First-principles data

crystal, symmetry, case, method, remark, surface energy per unit area [J m⁻²]
LaCu4Al (0 1 0), Cmmm, -, r2SCAN, -, 1.28
AuIn (0 1 1), Pnma, -, RPBE, -, 0.39
Sr6Mg23Bi (1 1 0), Fm-3m, -, r2SCAN, -, 0.71
Sc3TaOs4, Im-3m, (110) surface, r2SCAN, -, 2.52
Hf12Re3Os6Ag5 (1 0 0), Cmmm, -, r2SCAN, -, 1.27
CoNi7Si8 (0 0 1), P-1, NSP calculation, PBEsol, -, 2.17
SrIn4, C2/m, "(100) surface, ending in SrIn over In", r2SCAN, -, 0.49
Na2AgAs (0 0 1), Cmcm, "outermost layer a half layer of Na2As, subsurface Ag", r2SCAN, -, 0.58
TaMo2 (1 0 5), I4/mmm, -, r2SCAN, -, 3.39
In2CrTeO8 (0 1 0), Cmmm, 6.9-Å-thick slab, r²SCAN+rVV10, doubtful: it includes the strain energy of another functional's geometry, 0.80
Fe5Co4Ge (3 1 -2), C2/m, -, r2SCAN, -, 2.41
MgCd3S4 (1 2 0), Pmn21, -, r2SCAN, -, 0.48
MgAl2S4 (0001), R-3m, -, r²SCAN+rVV10, -, 0.12
GdGaSn2 (0 1 0), Cmcm, -, r2SCAN, -, 0.58
MgTi4N5, I4/m, (001) surface, r2SCAN, -, 1.44
RbAgHfTe3, P21/m, (001) surface, r2SCAN, -, 0.25